DFT results

At the GGA-PBEsol level, ZrIr6Al (P4/mmm) shows a bulk elastic modulus of 302 GPa.

At the DFT-LDA level, orthorhombic Ba2 Ir1 Ni1 (No. 38) shows a bulk elastic modulus of 47 GPa.

According to r²SCAN, tetragonal Ga3 Ir4 La2 Sn1 (No. 115) has a bulk elastic modulus of 141 GPa.

According to rigid-ion Morse (force field), orthorhombic Ba2 Ge1 O4 (No. 70) has a bulk elastic modulus of 53 GPa.

According to GGA-PBEsol, rhombohedral Mg3 S3 Te1 Zn1 (No. 160) has a bulk elastic modulus of 55 GPa.

At the r²SCAN level, VCoB8 (P21212) shows a bulk elastic modulus of 262 GPa.

At the SevenNet-0 (machine-learned potential) level, ZnCdH2O2F2 (Pm) shows a bulk elastic modulus of 80 GPa.

At the PET-OMat-S (machine-learned potential) level, cubic Cs2 Ge1 I6 Sn1 (No. 225) (m/n superlattice, m = 1, n = 1) shows a bulk elastic modulus of 17 GPa.

At the r²SCAN+U level, orthorhombic Bi2 Fe1 O5 (No. 26) shows a bulk elastic modulus of 67 GPa.

According to r²SCAN, tetragonal Hf4 N4 Y1 (No. 87) has a bulk elastic modulus of 215 GPa.

According to MACE-MPA-0 (machine-learned potential), orthorhombic N1 Ti6 (No. 65) has a bulk elastic modulus of 134 GPa.

According to HSE, tetragonal Ag1 Ba2 Ga1 O4 (No. 123) has a bulk elastic modulus of 94 GPa.

According to r²SCAN, hexagonal In3 La3 Pd2 Pt1 (No. 189) has a bulk elastic modulus of 84 GPa.

At the GGA-PBEsol level, tetragonal ordered Cd₀.₂₅Hg₀.₇₅Te (No. 121) shows a bulk elastic modulus of 42 GPa.

According to r²SCAN, monoclinic In3 Sb1 Te6 Y2 (No. 8) has a bulk elastic modulus of 21 GPa.

According to r²SCAN+rVV10, trigonal Ga1 Se3 Si1 (No. 162) has a bulk elastic modulus of 36 GPa.

According to r²SCAN, orthorhombic Si1 Ti3 (No. 63) has a bulk elastic modulus of 138 GPa.

According to r²SCAN, rhombohedral Mg4 N8 Nb3 Ti1 (No. 166) has a bulk elastic modulus of 223 GPa.

According to r²SCAN+U, monoclinic Ca1 Mo3 O13 P3 (No. 11) has a bulk elastic modulus of 81 GPa.

According to r²SCAN, monoclinic Au5 Ca4 Si3 (No. 8) has a bulk elastic modulus of 81 GPa.

At the r²SCAN+rVV10 level, SnGe3O6 (R3) shows a bulk elastic modulus of 54 GPa.

At the r²SCAN level, rhombohedral Ga1 S1 Y2 (No. 166) shows a bulk elastic modulus of 78 GPa.

According to r²SCAN, ZrNb2Ir (F-43m) has a bulk elastic modulus of 198 GPa.

According to PET-OMat-S (machine-learned potential), orthorhombic Cr4 Nb1 W1 (No. 51) has a bulk elastic modulus of 228 GPa.